formula & symmetry & case & functional & remark & result \\
\hline
Ba4Cu3Ag & Pmm2 & - & r2SCAN & - & average Ba Bader charge 1.01 e; average Cu Bader charge -0.98 e; average Ag Bader charge -1.12 e \\
NH3BH3 & Cmc2_1 & - & r2SCAN+rVV10 & - & mean N Bader volume 14.3 Å3; mean H Bader volume 7.0 Å3; mean B Bader volume 3.0 Å3 \\
RbNaIn2Br6 & R3 & - & r2SCAN+rVV10 shifted to the HSE06 gap & - & theoretical absorption onset relative to the band gap 0.28 eV; photon energy at which the direct absorption coefficient reaches 10 μm⁻¹ 2.39 eV; direct contribution to the absorption coefficient at 589 nm 0.00 per μm; ideal solar cell efficiency η (thickness L = 0.5 μm, direct absorption) 12.6 % \\
amorphous Si2N2O & - & interstitial O, mean over sites, Fermi level at the valence band's top, against O2 molecules & r2SCAN & the same calculation in HSE06 failed its lab check in oxides; a learned potential made the glass & formation energy in charge state +1 -0.69 eV; formation energy in charge state 0 -0.62 eV; formation energy in charge state -1 0.42 eV; formation energy in charge state -2 1.51 eV \\